crystal	symmetry	system	theory	remark	result
monoclinic Ru2As3P	Pm, no. 6	-	MVS	-	strong-absorption onset (α = 10 μm⁻¹) 1.441 eV; reflectivity at 589 nm 43.17 %; refractive index at 589 nm 4.615; k (589 nm) 0.976; refractive index at 193 nm 1.781; k (193 nm) 3.037
tetragonal KLi2AsSe4	I-42m, no. 121	vacant K site	r2SCAN+rVV10 with HSE06 band edges	further charges may be stable	spectral width of the emission at T = 300 K (e⁻ capture, initial q = 0) 0.42 eV
monoclinic YAg(CO3)2	C2/c, no. 15	(11-1)-oriented surface, YCO2-terminated, with O beneath, from the bulk band edges	r²SCAN	-	E_vac − E_CBM 2.7 eV
BaIrSi2	R-3m	-	r²SCAN	-	real part of the dielectric constant at a wavelength of 633 nm -3.9; imaginary part of the dielectric function at 633 nm 7.3
Nb2PdSe2S4	C2/m	-	r2SCAN+rVV10	-	bulk modulus 46 GPa
triclinic SbOF3	P-1, no. 2	-	r²SCAN	-	r2SCAN-calculated gap in the absence of spin-orbit effects 3.68 eV
tetragonal Nb5MnIr4	P4/mmm, no. 123	-	LDA	-	density of electronic states g(E) within roughly 0.2 eV on either side of the Fermi level 0.800 states/eV per atom
rhombohedral Na3Sc3UTe8	R-3m, no. 166	-	r2SCAN+rVV10	-	magnetic moment per atom 0.0 Bohr magnetons per atom
rhombohedral CdZnTe2	R3m, no. 160	antisite Te on the Cd sublattice	r2SCAN+rVV10 with HSE06 band edges	-	(-/2-) CTL above the VBM 1.23 eV; (-/2-) CTL below the CBM 0.46 eV
tetragonal Mg2HfTiN4	I-4m2, no. 119	-	r²SCAN	-	calculated minimum direct band gap 0.47 eV
orthorhombic Hf3RuIr2	Cmmm, no. 65	-	r²SCAN	-	modulus of the Ru atomic spin moment with SO coupling 0.16 μB; total spin moment (SOC included) 0.22 μB per formula unit
orthorhombic BiSc2RuO8	Cmmm, no. 65	-	r²SCAN	-	number of electrons in occupied 4d states per Ru atom 5.6; band center ε_4d − E_VBM of occupied Ru states -3.96 eV; number of electrons in occupied 2p states per O atom 4.9; band center ε_2p − E_VBM of occupied O states -3.00 eV